DFT results

Zr<sub>4</sub>CoN<sub>2</sub> (Cmcm) was studied in r2SCAN, harmonic, where its vibrational contribution to the entropy at 298 K using the r²SCAN functional equals 169.4 J/(mol K), its highest Γ-point phonon frequency without LO-TO splitting (r2SCAN) equals 493 cm^-1, its r2SCAN imaginary soft-mode frequency (most negative value, 0 if none) equals 0 cm^-1, its lowest Γ-point optical phonon frequency (r2SCAN, negative if imaginary) equals 81 cm^-1, its average phonon frequency ⟨ω⟩ calculated with r2SCAN equals 260 cm^-1 and its zero-point energy E<sub>ZP</sub> from r2SCAN phonons equals 48.3 meV atom⁻¹.
MgSnBi2 (I-42d, No. 122) was studied in r2SCAN+rVV10, where its entropy of lattice vibrations at 50 K equals 46.0 J/(mol K), its entropy of lattice vibrations at 100 K equals 88.8 J/(mol K), its entropy of lattice vibrations at 200 K equals 147.6 J/(mol K), its entropy of lattice vibrations at 298 K equals 185.2 J/(mol K), its entropy of lattice vibrations at 600 K equals 253.6 J/(mol K) and its entropy of lattice vibrations at 1000 K equals 304.0 J/(mol K).
Dy3Ni6Ga2 (Im-3m) was studied in r²SCAN, where its C<sub>v</sub>(50 K) equals 88 J/(mol K), its C<sub>v</sub>(100 K) equals 188 J/(mol K), its C<sub>v</sub>(200 K) equals 248 J/(mol K), its C<sub>v</sub>(298 K) equals 262 J/(mol K), its C<sub>v</sub>(600 K) equals 271 J/(mol K) and its C<sub>v</sub>(1000 K) equals 273 J/(mol K).
Within PBEsol+DMFT, Mg<sub>4</sub>RhAg<sub>3</sub> (P4/mmm) is found to have a linear specific heat coefficient γ of 6.088 mJ/(mol K²).
Within r²SCAN, YMgInAl (Pmmm) is found to have an energy above the convex hull of 51 meV atom⁻¹, a cohesive energy of 3.38 eV per atom, a total DOS at the Fermi energy of 0.29 per eV per atom, a Sommerfeld parameter γ from the bare DOS at E<sub>F</sub> of 2.68 mJ/(mol K²) and a theoretical density of 4.73 g/cc.
VCoIr<sub>2</sub> (P4/mmm) was studied in r²SCAN, where its energy above the convex hull equals 44 meV atom⁻¹, its cohesive energy equals 6.30 eV per atom, its total DOS at the Fermi energy equals 0.58 per eV per atom, its Sommerfeld parameter γ from the bare DOS at E<sub>F</sub> equals 5.44 mJ/(mol K²), its theoretical density equals 15.84 g/cc and its formation energy E<sub>f</sub> calculated with spin–orbit coupling (SOC) equals -0.388 eV per atom.
ErPd2In (Fm-3m) was studied in r²SCAN, where its energy above the convex hull equals 0.0 meV atom⁻¹, its total DOS at the Fermi energy equals 0.46 per eV per atom, its Sommerfeld parameter γ from the bare DOS at E<sub>F</sub> equals 4.32 mJ/(mol K²) and its theoretical density equals 10.95 g/cc.
MoRh (Cmmm) was studied in PBEsol+DMFT, where its linear specific heat coefficient γ equals 5.226 mJ/(mol K²).
CaZn<sub>11</sub>Si (C2/m) was studied in r²SCAN, where its energy above the convex hull equals 102 meV atom⁻¹, its cohesive energy equals 1.86 eV per atom, its total DOS at the Fermi energy equals 0.21 per eV per atom, its Sommerfeld parameter γ from the bare DOS at E<sub>F</sub> equals 6.5 mJ/(mol K²) and its theoretical density equals 6.53 g/cc.
Within r²SCAN, Nb<sub>5</sub>W<sub>2</sub> (I4/mmm) is found to have an energy above the convex hull of 19 meV atom⁻¹, a cohesive energy of 6.89 eV per atom, a total DOS at the Fermi energy of 0.97 per eV per atom, a Sommerfeld parameter γ from the bare DOS at E<sub>F</sub> of 16.10 mJ/(mol K²), a theoretical density of 11.42 g/cc and a formation energy E<sub>f</sub> calculated with spin–orbit coupling (SOC) of -0.008 eV per atom.
Within r²SCAN, YFe<sub>3</sub>Ge<sub>2</sub> (C2/m) is found to have an energy above the convex hull of 22 meV atom⁻¹, a cohesive energy of 4.69 eV per atom, a total DOS at the Fermi energy of 0.36 per eV per atom, a Sommerfeld parameter γ from the bare DOS at E<sub>F</sub> of 5.10 mJ/(mol K²) and a theoretical density of 6.98 g/cc.
SrHf<sub>4</sub>(AsO<sub>4</sub>)<sub>6</sub> (R-3) was studied in r²SCAN, where its C<sub>v</sub>(50 K) equals 133 J/(mol K), its C<sub>v</sub>(100 K) equals 301 J/(mol K), its C<sub>v</sub>(200 K) equals 518 J/(mol K), its C<sub>v</sub>(298 K) equals 637 J/(mol K), its C<sub>v</sub>(600 K) equals 788 J/(mol K) and its C<sub>v</sub>(1000 K) equals 840 J/(mol K).
Ta<sub>2</sub>NiSe<sub>6</sub> (C2/m) was studied in r2SCAN+rVV10, where its energy above the convex hull equals 10 meV atom⁻¹, its cohesive energy equals 4.95 eV per atom, its total DOS at the Fermi energy equals 0.18 per eV per atom, its Sommerfeld parameter γ from the bare DOS at E<sub>F</sub> equals 3.78 mJ/(mol K²), its theoretical density equals 7.55 g/cc and its formation energy E<sub>f</sub> calculated with spin–orbit coupling (SOC) equals -0.752 eV per atom.
TiIrPd (Cmcm) was studied in r²SCAN, where its energy above the convex hull equals 104 meV atom⁻¹, its cohesive energy equals 6.00 eV per atom, its total DOS at the Fermi energy equals 0.66 per eV per atom, its Sommerfeld parameter γ from the bare DOS at E<sub>F</sub> equals 4.68 mJ/(mol K²), its theoretical density equals 13.04 g/cc and its formation energy E<sub>f</sub> calculated with spin–orbit coupling (SOC) equals -0.688 eV per atom.
ilmenite-type CuVO<sub>3</sub> (R-3) was studied in r²SCAN, where its bulk modulus B at 0 K equals 156 GPa, its bulk modulus B at 300 K equals 148 GPa, its C<sub>p</sub>(300 K) equals 99.5 J/(mol K) and its specific heat capacity at 300 K equals 0.612 kJ/(kg K).
Ti<sub>2</sub>PdPt (Cmmm) was studied in r²SCAN, where its energy above the convex hull equals 24 meV atom⁻¹, its cohesive energy equals 5.57 eV per atom, its total DOS at the Fermi energy equals 0.70 per eV per atom, its Sommerfeld parameter γ from the bare DOS at E<sub>F</sub> equals 6.60 mJ/(mol K²), its theoretical density equals 10.71 g/cc and its formation energy E<sub>f</sub> calculated with spin–orbit coupling (SOC) equals -0.775 eV per atom.
Within PBEsol+DMFT, W<sub>2</sub>VSe<sub>6</sub> (Cm) is found to have a linear specific heat coefficient γ of 14.958 mJ/(mol K²).
LaCu<sub>4</sub>Ag<sub>8</sub> (I4/mmm) was studied in r²SCAN, where its energy above the convex hull equals 39 meV atom⁻¹, its cohesive energy equals 3.32 eV per atom, its total DOS at the Fermi energy equals 0.34 per eV per atom, its Sommerfeld parameter γ from the bare DOS at E<sub>F</sub> equals 10.5 mJ/(mol K²) and its theoretical density equals 9.46 g/cc.
Within r²SCAN, Cu<sub>5</sub>Al<sub>2</sub>Si (I4/mmm) is found to have an energy above the convex hull of 105 meV atom⁻¹, a cohesive energy of 4.00 eV per atom, a total DOS at the Fermi energy of 0.27 per eV per atom, a Sommerfeld parameter γ from the bare DOS at E<sub>F</sub> of 5.20 mJ/(mol K²) and a theoretical density of 6.71 g/cc.
Within r²SCAN, NiCu2Au4 (I4/mmm) is found to have an energy above the convex hull of 66 meV atom⁻¹, a cohesive energy of 3.71 eV per atom, a total DOS at the Fermi energy of 0.39 per eV per atom, a Sommerfeld parameter γ from the bare DOS at E<sub>F</sub> of 6.37 mJ/(mol K²), a theoretical density of 14.64 g/cc and a formation energy E<sub>f</sub> calculated with spin–orbit coupling (SOC) of 0.014 eV per atom.
TiTaFe<sub>4</sub> (F-43m) was studied in r²SCAN, where its energy above the convex hull equals 7 meV atom⁻¹, its cohesive energy equals 5.36 eV per atom, its total DOS at the Fermi energy equals 0.66 per eV per atom, its Sommerfeld parameter γ from the bare DOS at E<sub>F</sub> equals 9.30 mJ/(mol K²), its theoretical density equals 9.43 g/cc and its formation energy E<sub>f</sub> calculated with spin–orbit coupling (SOC) equals -0.146 eV per atom.
Within r²SCAN, Be2Ge2AsP3 (C2) is found to have an equilibrium volume at 300 K of 18.18 Å3/atom, a density at 300 K of 3.78 g/cc, a static-lattice bulk modulus of 87 GPa, a bulk modulus B at 0 K of 85 GPa, a bulk modulus B at 300 K of 85 GPa and a C<sub>p</sub>(300 K) of 161.6 J/(mol K).
AgCr<sub>2</sub>Se<sub>4</sub> (Fd-3m) was studied in r²SCAN, where its energy above the convex hull equals 0.0 meV atom⁻¹, its cohesive energy equals 3.50 eV per atom, its total DOS at the Fermi energy equals 0.39 per eV per atom, its Sommerfeld parameter γ from the bare DOS at E<sub>F</sub> equals 6.44 mJ/(mol K²) and its theoretical density equals 5.77 g/cc.
Within r²SCAN, ScB4 (P4/mbm) is found to have an entropy of lattice vibrations at 50 K of 2.0 J/(mol K), an entropy of lattice vibrations at 100 K of 12.0 J/(mol K), an entropy of lattice vibrations at 200 K of 36.5 J/(mol K), an entropy of lattice vibrations at 298 K of 60.5 J/(mol K), an entropy of lattice vibrations at 600 K of 122.0 J/(mol K) and an entropy of lattice vibrations at 1000 K of 178.5 J/(mol K).
Hf<sub>2</sub>Ti<sub>2</sub>O (P-3m1) (lattice fixed to that of Hf<sub>2</sub>Zr<sub>2</sub>O) was studied in PBEsol+DMFT, where its linear specific heat coefficient γ equals 13.760 mJ/(mol K²).
Within r²SCAN, TiRuAl<sub>2</sub> (P4/mmm) is found to have a lowest Γ-point phonon frequency excluding acoustic modes (imaginary reported as negative) of 182.4 cm^-1, a direction-averaged CLTE at 300 K of 7.292 ×10⁻⁶ K⁻¹, a macroscopic Grüneisen parameter at 300 K of 1.301, a C<sub>p</sub> at 300 K of 91.20 J/(mol K) and an entropy (298.15 K) of 100.04 J/(mol K).
MgFe<sub>3</sub>Al<sub>9</sub> (C2/m) was studied in r²SCAN, where its energy above the convex hull equals 40 meV atom⁻¹, its cohesive energy equals 3.86 eV per atom, its total DOS at the Fermi energy equals 0.37 per eV per atom, its Sommerfeld parameter γ from the bare DOS at E<sub>F</sub> equals 11.4 mJ/(mol K²) and its theoretical density equals 3.77 g/cc.
ordered Na<sub>2</sub>Se<sub>0.25</sub>S<sub>0.75</sub> (Pm-3m) was studied in PET-OMAD-S (machine-learned potential), where its direction-averaged CLTE at 300 K equals 29.20 ×10⁻⁶ K⁻¹, its macroscopic Grüneisen parameter at 300 K equals 1.466, its C<sub>p</sub> at 300 K equals 73.80 J/(mol K) and its entropy (298.15 K) equals 101.73 J/(mol K).
Within PBEsol+DMFT, Ti2Cu (Fmmm) is found to have a linear specific heat coefficient γ of 3.903 mJ/(mol K²).
Ti2VS3 (P6322) was studied in PBEsol+DMFT, where its linear specific heat coefficient γ equals 11.178 mJ/(mol K²).
Within r2SCAN+rVV10, ScTeS (Cmcm) is found to have an energy above the convex hull of 92 meV atom⁻¹, a cohesive energy of 4.80 eV per atom, a total DOS at the Fermi energy of 0.26 per eV per atom, a Sommerfeld parameter γ from the bare DOS at E<sub>F</sub> of 1.83 mJ/(mol K²), a theoretical density of 4.54 g/cc and a formation energy E<sub>f</sub> calculated with spin–orbit coupling (SOC) of -1.536 eV per atom.
1T-PtS<sub>2</sub> was studied in r2SCAN+rVV10, where its entropy of lattice vibrations at 50 K equals 6.9 J/(mol K), its entropy of lattice vibrations at 100 K equals 20.7 J/(mol K), its entropy of lattice vibrations at 200 K equals 50.7 J/(mol K), its entropy of lattice vibrations at 298 K equals 75.0 J/(mol K), its entropy of lattice vibrations at 600 K equals 123.6 J/(mol K) and its entropy of lattice vibrations at 1000 K equals 161.1 J/(mol K). Experiment gives it a standard entropy of 74.68 J/(mol K) (298 K).